First-principles data

Formula & Space group & Functional & Result \\
\hline
Er1 Os2 Zr1 & P4/mmm & r²SCAN & unit-cell volume 72.80 Å³; number of formula units Z 1 \\
Ga1 S4 Ta4 Te4 & F-43m & r2SCAN+SOC & unit-cell volume 1294 Å³; number of atoms in the cell 52 \\
Co1 Mn1 Ni6 & P4/mmm & MEAM (force field) & unit-cell volume 89.10 Å³; number of atoms in the cell 8 \\
Ca1 Rb2 Te4 Th1 & P2/m & r2SCAN+rVV10 & unit-cell volume 310.2 Å³; number of formula units Z 1; volume per atom 38.78 Å³ \\
Cd1 Hg3 S5 Zn1 & R3m & r2SCAN50 & unit-cell volume (hexagonal axes) 719.5 Å³; number of formula units Z 3; volume per atom 23.98 Å³ \\
Fe1 Pd5 & R32 & GGA-PBEsol & unit-cell volume (hexagonal axes, 18 atoms) 255.9 Å³; volume per atom 14.22 Å³ \\
La4 N2 O3 & Cmcm & GGA-PBE & unit-cell volume 644.4 Å³; number of atoms in the cell 36 \\
Ruddlesden-Popper Sr2ZrO4 & I4/mmm & r²SCAN & unit-cell volume 216.2 Å³; number of formula units Z 2 \\
S3 Sb8 & R-3m & r2SCAN+D4 & unit-cell volume (hexagonal axes, Z = 3) 926.0 Å³ \\
Al4 Ho3 Pt4 & Immm & GGA-PBE & unit-cell volume (22 atoms) 419.3 Å³ \\
F3 Na1 Tl2 & R3m & r2SCAN+rVV10 & unit-cell volume (hexagonal axes, Z = 3) 383.4 Å³; volume per atom 21.30 Å³ \\
C3 N2 V1 Zr4 & R-3m & r²SCAN & unit-cell volume (hexagonal axes, 30 atoms) 355.5 Å³; volume per atom 11.85 Å³ \\
Sr2Ir2AlSi & P4mm & r²SCAN & unit-cell volume 142.4 Å³; number of formula units Z 1; volume per atom 23.73 Å³ \\
Mg3Gd8Co & P63mc & PBE+U & unit-cell volume (24 atoms) 693.8 Å³; volume per atom 28.91 Å³ \\
Y2Te2S & Pnma & r2SCAN+rVV10 & unit-cell volume (Z = 4) 589.4 Å³ \\
Au4 Cu5 Ni1 & P4/mmm & r²SCAN & unit-cell volume (Z = 1) 137.9 Å³ \\